Crystal	Space group	Method	Unit cell volume (12 atoms) [Å³]
orthorhombic VRu	No. 51	r²SCAN	161.2